Computed values

* Li₂RhGa intermetallic in F4̄3m, neutral point defect v(Rh), in the rhodium-rich limit: DFT-r2SCAN unrelaxed formation energy 1.67 eV, change of net moment 0.0 μB
* SrNiN in Pnma, neutral N vacancy, site 4c at 0.24 0.25 0.31, N-rich: DFT-r2SCAN unrelaxed formation energy 2.77 eV, change of net moment -0.4 μB
* Sc₂AsSe in P6₃/mmc, neutral point defect v(Se), in the selenium-rich limit: DFT-r2SCAN unrelaxed formation energy 4.85 eV, change of net moment 0.0 μB
* FeGa₅ intermetallic in I4/mcm, neutral point defect v(Ga), Ga-rich growth conditions, 16l position at fractional coordinates 0.15, 0.65, 0.15: DFT-r2SCAN unrelaxed formation energy 1.03 eV, change of net moment -0.4 μB
* Si₅O₂₅P₆ in R3̄, neutral point defect v(P), in the phosphorus-rich limit: DFT-r2SCAN unrelaxed formation energy 16.19 eV, change of net moment 1 μB
* Cu₃GeO₁₀P₂ in P2₁/m, neutral point defect v(Cu), Wyckoff position 2a at (0, 0, 0), Cu-rich limit: DFT-r2SCAN unrelaxed formation energy 5.06 eV
* YPS in Pnma, neutral Y vacancy, site 4c at 0.01 0.25 0.15, Y-rich: DFT-r2SCAN unrelaxed formation energy 7.99 eV